Computed values

Within HSE06 hybrid DFT, an Os-for-Ru substitution in Ta2RuNiSn2 (#122) (substituted fraction x = 1/4) (remark: doubtful: it includes the strain energy of another functional's geometry) is found to have a substitution energy E_sub of 0.28 eV.
A F-for-O substitution (4-fold site) in IrNi2AgO6 (#146) (substituted fraction x = 1/24) was studied in DFT (PBEsol) (remark: doubtful), where its substitution energy E_sub equals -0.72 eV.
A Zn-for-Fe substitution in FeMnAl2 (#123) (substituted fraction x = 1/8) was studied in GAM (remark: doubtful: it includes the strain energy of another functional's geometry), where its substitution energy E_sub equals -0.58 eV.
Te substituting for P in Ga4PAs3 (P-4m2) (1 in 4) was studied in HSE06 hybrid DFT (remark: doubtful), where its substitution energy E_sub equals 1.46 eV.
Within SG4, a Pb-for-Sb substitution in half-Heusler ZrRuSb (substituted fraction x = 1/8) is found to have a substitution energy E_sub of 1.68 eV.
Within PET-OMat-S (machine-learned potential), a Si-for-Al substitution in Ni5Al2Ge (#12) (substituted fraction x = 1/8) is found to have a substitution energy E_sub of 0.14 eV.
Within r2SCAN meta-GGA, a Pb-for-Sn substitution in Cu2CdSnS2Se2 (#5) (substituted fraction x = 1/4) is found to have a substitution energy E_sub of 0.65 eV.
Within r2SCAN meta-GGA, a Zr-for-Hf substitution in Hf2Cr3Si (#194) (substituted fraction x = 1/12) is found to have a substitution energy E_sub of 0.12 eV.
Within r²SCAN+SOC, a Pb-for-Al substitution in Al2C (#194) (substituted fraction x = 1/36) is found to have a substitution energy E_sub of 3.18 eV.
A Mg-for-Ag substitution in Au6AgSn5 (#6) (substituted fraction x = 1/4) was studied in DFT (PBEsol), where its substitution energy E_sub equals -1.24 eV.
Within r2SCAN meta-GGA, Ti substituting for Hf in HfNb3WC5 (R3m) (1 in 4) (remark: doubtful: the cells may differ in a second way, such as a distortion that only some of them made, so their differences needn't come from the stated change) is found to have a substitution energy E_sub of 0.13 eV.
A Se-for-Te substitution in PdTe2O5 (#15) (substituted fraction x = 1/8) was studied in rev-vdW-DF2 (remark: doubtful: it includes the strain energy of another functional's geometry), where its substitution energy E_sub equals 0.81 eV.